First-principles data

NiBe2 [P6422] was studied in r2SCAN, where its total magnetization equals 0.00 μB per formula unit.

Within r2SCAN+rVV10, Ni3W4S8Br6 [P312] (remark: the magnetic order is undecided) is found to have a net moment per formula unit of 6.00 μB.

NiTe2 [Pa-3] was studied in r2SCAN+rVV10, where its magnetic moment equals 0.00 μB per formula unit.

Ce2Ti2O5Se2 [#139] was studied in r2SCAN, where its magnetic moment equals 1.80 μB/formula unit.

Within r2SCAN, PtSbS [#29] is found to have a total magnetic moment per formula unit of 0.00 μB.

cubic perovskite rubidium magnesium fluoride [#221] was studied in HSE06, where its total magnetic moment per formula unit equals 0.00 μB.

LiSi2N3 [#60] was studied in r2SCAN, where its total magnetic moment per formula unit equals 0.00 μB.

Within revPBE, hexagonal Sc3In [P63/mmc] is found to have a magnetic moment of 1.53 μB per formula unit.

Within r2SCAN, LaScSi2B2O10 [#7] is found to have a magnetic moment of 0.00 μB/formula unit.

Within r2SCAN, β-cadmium orthotellurate is found to have a magnetic moment of 0.00 μB/formula unit.

Within PBE, Na2NiMnF6 [#14] is found to have a net moment per formula unit of 3.0 μB.

Within optB86b-vdW+U, GdAgOSe [#129] (remark: another spin order may be lower) is found to have a magnetic moment of 7.0 μB/formula unit.

Within r2SCAN, Ti2TaGa2C2 [#166] is found to have a magnetic moment of 0.00 μB/formula unit.

Cr4AgHgSe8 [F-43m] was studied in r2SCAN (remark: another spin order may be lower), where its total magnetic moment per formula unit equals 11.28 μB.

Within r2SCAN+U, NaLiMn(CO3)(PO4) [#4] is found to have a magnetic moment of 4.00 μB per formula unit.

Within PBE, KWF7 [R3m] is found to have a total magnetic moment per formula unit of 0.00 μB.

ScZn2Ga3 [P-3m1] was studied in r2SCAN, where its total magnetic moment per formula unit equals 0.00 μB.

Fe2O2(TeO3) [#14] was studied in r2SCAN+U, where its net moment per formula unit equals 0.00 μB.

Within PBEsol+SOC, BeMn3Te4 [P3m1] (remark: not the ground state) is found to have a net moment per formula unit of 14.86 μB.

Within LDA, MnCoNi6 [#123] is found to have a magnetic moment per formula unit of 8.54 μB.

A15 V3Ga [Pm-3n] was studied in vdW-DF3-opt2, where its magnetic moment per formula unit equals 0.00 μB.

FeIr2Co [#59] was studied in r2SCAN (remark: another spin order may be lower), where its total spin moment equals 4.13 μB per formula unit.

In31GaO48 [#146] was studied in r2SCANh, where its total magnetization equals 0.00 μB per formula unit.

Within optB86b-vdW, Sr2Fe2OS2Cl2 [#139] (remark: another spin order may be lower) is found to have a magnetic moment of 8.02 μB/formula unit.

Within OFR2, FeCo [#38] is found to have a net magnetic moment of 3.94 μB/formula unit.

ErTiO3Cl [C2/m] was studied in r2SCAN (remark: 4f moments left out), where its total magnetic moment per formula unit equals 0.00 μB.

Within PBE, MnPdAs [#129] is found to have a total spin moment of 3.97 μB/formula unit.

boron nitride (BN) [#67] was studied in r2SCAN+D4, where its net moment equals 0.00 μB/formula unit.

Lu3BiSe2 [#164] was studied in r2SCAN+rVV10, where its total magnetic moment per formula unit equals 0.00 μB.

Li2Sc4HfV2N8 [#156] was studied in r2SCAN (remark: the magnetic order is undecided), where its total magnetic moment per formula unit equals 0.00 μB.

Within r2SCAN, Co5Zn4 [#139] is found to have a magnetic moment of 7.99 μB/formula unit.

Within r2SCAN, SrSnN2 [I-42d] is found to have a total magnetization of 0.00 μB per formula unit.